Na2KPS4 in I-42m was studied in SG4, where its lowest optical phonon frequency at Γ (imaginary shown as negative) equals 63.24 cm^-1, its mean clamped-ion dielectric constant equals 3.652, its direction-averaged n(0) equals 1.911 and its birefringence n_∥ − n_⊥ relative to the optic axis equals 0.001.
Within WC, PbO in P42/mnm is found to have a lowest optical phonon frequency at Γ (imaginary shown as negative) of -233.4 cm^-1.
Within HSE06 hybrid DFT, ZrMoZn6 in P4/mmm is found to have a lowest optical phonon frequency at Γ (imaginary shown as negative) of -38.56 cm^-1.
Hf3TiC4 in Cmmm was studied in r2SCAN meta-GGA, where its ħω_p equals 3.46 eV, its RMS Fermi velocity equals 6.85 ×10⁵ m/s, its product of resistivity and mean free path equals 29.2 ×10⁻¹⁶ Ω m², its lowest Drude plasma frequency equals 3.33 eV, its maximum plasma energy ħω_p equals 3.65 eV and its electrical resistivity times electron mean free path (ρ·λ) for transport along the best axis equals 25.2 ×10⁻¹⁶ Ω m².
RaPb2S3 in Immm was studied in r²SCAN+rVV10, where its E_hull equals 27 meV/atom, its energy of cohesion equals 4.04 eV/atom, its mass density equals 6.96 g cm⁻³ and its formation energy per atom including spin-orbit coupling equals -1.101 eV/atom.
Y2Te3 in C2/m was studied in r²SCAN+rVV10, where its highest lattice vibrational frequency equals 205 cm^-1, its highest LO phonon frequency at Γ equals 204 cm^-1, its average phonon frequency equals 112 cm^-1, its Debye temperature Θ_D based on the mean phonon frequency ⟨ω⟩ equals 216 K, its largest gap in the vibrational density of states (VDOS) equals 0 cm^-1 and its vibrational zero-point energy equals 20.9 meV/atom.
O-site F in CaZnOS in P63mc was studied in r²SCAN with HSE06 band edges, where its number of unpaired electrons per defect of charge +1 equals 0.00, its number of unpaired electrons per defect of charge 0 equals 1 and its number of unpaired electrons per defect of charge -1 equals 0.00.
P-type conduction in Ca3AlAs3 in Pnma was studied in HSE06 + spin-orbit coupling, where its max. power factor/τ (T = 300 K) equals 3.9 ×10¹⁰ W/(m K² s), its max. power factor/τ (T = 600 K) equals 9.5 ×10¹⁰ W/(m K² s) and its max. power factor/τ (T = 900 K) equals 15 ×10¹⁰ W/(m K² s).